Calculated properties

compound & symmetry & functional & remark & top optical phonon [cm⁻¹] \\
\hline
triclinic MgGa2Te2Se2 & #1 & r²SCAN+rVV10 & without LO-TO splitting & 286 \\
tetragonal Al2ScPd3 & #123 & PBEsol & without LO-TO splitting & 301 \\